{"formula": "monoclinic Rb₃Nd₂TmTe₆", "sg": "C2/m, #12", "xc": "r2SCAN+rVV10", "formation energy [eV/atom]": -1.65}
{"formula": "trigonal CsPbYCl₆", "sg": "P312, #149", "xc": "r2SCAN + spin-orbit coupling", "valence spin splitting [meV]": 20, "conduction spin splitting [meV]": 240}
{"formula": "cubic BaLaCrTiO₆", "sg": "F4̄3m, #216", "xc": "r2SCAN+U", "field gradient Vzz (Ti) [×10²¹ V/m²]": -0.028, "field gradient's asymmetry (Ti)": 0.00, "quadrupole coupling size (Ti) [MHz]": 0.168, "highest NQR line (Ti) [MHz]": 0.036, "field gradient Vzz (O) [×10²¹ V/m²]": -4.09, "field gradient's asymmetry (O)": 0.62}
{"formula": "triclinic Sr₆MnIn(BO₃)₆", "sg": "P1̄, #2", "xc": "hybrid DFT (HSE06)", "electronic permittivity": 3.12, "refractive index": 1.77, "birefringence": 0.067, "reflectance below the gap": 0.077, "electronic polarisability [Å³ per formula unit]": 38.1}
{"formula": "orthorhombic ReRh₂", "sg": "Cmcm, #63", "case": "ε_biax = +2% in the (010) plane", "xc": "DFT (LDA)", "density of states within about 0.2 eV of the Fermi level [states/eV per atom]": 0.664, "energy relative to the unstrained cell [meV/atom]": 22.61, "mean in-plane stress, positive in tension [GPa]": 13.07}
{"formula": "tetragonal Mn₂CrF₆", "sg": "P4₂/mnm, #136", "xc": "r2SCAN+U", "gap slope with pressure [meV/GPa]": -3.6, "calculated gap slope with log volume [eV]": 0.35, "calculated least direct gap slope with log volume [eV]": 0.32, "log moment slope with log volume": 0.06, "hydrostatic bulk modulus [GPa]": 96.5}
{"formula": "monoclinic YbSnI₄", "sg": "P2/m, #10", "xc": "r2SCAN+rVV10 shifted to the HSE06 gap", "calculated onset above band gap [eV]": 0.13, "onset of direct absorption at 10 per μm [eV]": 3.31, "direct absorption at 589 nm [per μm]": 0.00, "efficiency of an ideal solar cell 0.5 μm thick by direct absorption [%]": 11.3}
{"formula": "Rh (111)–ML phosphorene interface", "xc": "r2SCAN+rVV10 with HSE06 band edges", "remark": "the sheet didn't stay whole; this method failed a lab check: a barrier's change between two contacts, against spectra", "electron barrier [eV]": 0.534, "hole barrier [eV]": 0.983}
{"formula": "FeCo4Ni8", "sg": "C2/m", "xc": "DFT (r2SCAN)", "magnetisation [T]": 1.33, "spin polarisation at Fermi level [%]": -67}
{"formula": "CaYAu6", "sg": "C2/m", "xc": "DFT (r2SCAN)", "absorption of a small sphere in water (400 to 700 nm) [μm²/μm³]": 33, "absorption of a small sphere in water (700 to 1350 nm) [μm²/μm³]": 3.3}
{"formula": "amorphous zirconium yttrium hafnium oxynitride (Zr₀.₇Y₀.₂₁Hf₀.₀₉O₁.₆₇₆N₀.₁₄₆)", "xc": "r2SCAN+rVV10", "remark": "a learned potential made the glass", "Cahill-Pohl minimum thermal conductivity at 300 K [W/(m K)]": 1.0, "Cahill-Pohl minimum thermal conductivity at high temperature [W/(m K)]": 1.2, "longitudinal speed of sound [km/s]": 5.71, "transverse speed of sound [km/s]": 2.86}
{"formula": "monoclinic NaICl₂", "sg": "C2/c, #15", "case": "+2% biaxial (001) strain at constant perpendicular cell length", "xc": "PBE0", "remark": "without LO-TO splitting", "highest zone-center phonon [cm-1]": 266}